DFT results

DFT (r2SCAN) gives orthorhombic Li₇O₃ (Pmmn, orthorhombic) a volume of the conventional unit cell (40 atoms) of 382.8 Å³. PET-OMAD-S (machine-learned potential) gives monoclinic Ge₂Se₃Sn (Cm, monoclinic) a volume of the conventional unit cell (Z = 2) of 280.7 Å³ and a volume per atom of 23.39 Å³. DFT (LDA) predicts that tetragonal CaHfIr₂Zr (I4̄m2, tetragonal) has a volume of the conventional unit cell of 210.6 Å³ and a number of formula units Z of 2. DFT (r2SCAN) predicts that trigonal zinc telluride (ZnTe) (P3m1, trigonal) has a volume of the conventional unit cell of 457.2 Å³ and a number of atoms in the cell of 16. DFT (PBE) gives orthorhombic CdMg₂ (Cmcm, orthorhombic) a volume of the conventional unit cell of 262.0 Å³ and a number of formula units Z of 4. r2SCAN+U predicts that rhombohedral B₂O₆PbSn (R3̄, rhombohedral) has a volume of the conventional unit cell (hexagonal axes, 30 atoms) of 363.6 Å³. DFT (r2SCAN) predicts that cubic BiNa₃O₃ (I4̄3m, cubic) has a volume of the conventional unit cell (56 atoms) of 886.5 Å³. PBE+U predicts that orthorhombic F₅NiRh (Cmcm, orthorhombic) has a volume of the conventional unit cell of 375.5 Å³, a number of formula units Z of 4 and a volume per atom of 13.41 Å³. DFT (r2SCAN) predicts that Ga3Zr8Si5Te8 (P-4m2) has a volume of the conventional unit cell of 646.1 Å³ and a number of formula units Z of 1. r2SCAN+rVV10 gives Nd3Au3Bi4 (I-43d) a volume of the conventional unit cell of 1065 Å³, a number of atoms in the cell of 40 and a volume per atom of 26.62 Å³. PBE+D3(BJ) gives SnGeSi2O8 (P1) a volume of the conventional unit cell of 177.5 Å³ and a number of formula units Z of 1. DFT (PBEsol) predicts that tetragonal ordered CdGa₁.₅Al₁.₅ (P4̄m2, tetragonal) has a volume of the conventional unit cell of 146.8 Å³, a number of atoms in the cell of 8 and a volume per atom of 18.35 Å³. DFT (r2SCAN) gives orthorhombic IrO₃Sr₂ (Immm, orthorhombic) a volume of the conventional unit cell (12 atoms) of 181.7 Å³. BEEF-vdW predicts that tetragonal AlInSb₂ (P4/mmm, tetragonal) has a volume of the conventional unit cell of 106.1 Å³ and a number of formula units Z of 1. r2SCAN+U predicts that tetragonal F₆LiNiZn (P4₂nm, tetragonal) has a volume of the conventional unit cell of 188.1 Å³ and a number of formula units Z of 2. DFT (r2SCAN) gives Al4GeSb2Te (I-42m) a volume of the conventional unit cell of 450.0 Å³ and a number of atoms in the cell of 16.